Simulation summary

At the DFT (r2SCAN) level, tetragonal CaSr4O5(001) (I4/m) (CaSr4O5 termination above CaSr4O5) shows a surface energy of 0.63 J/m2. At the r²SCAN+rVV10 level, orthorhombic Bi5ZnK6(011) (Pmmn) (KBi termination above K) shows a surface energy of 0.31 J/m2. At the DFT (r2SCAN) level, tetragonal MgNaAs(100) (P4/nmm) (half a layer of MgNaAs termination above MgNaAs) shows a surface energy of 0.68 J/m2. According to r²SCAN+rVV10, orthorhombic PbCsPS4(310) (Pnma) has a surface energy of 0.29 J/m2.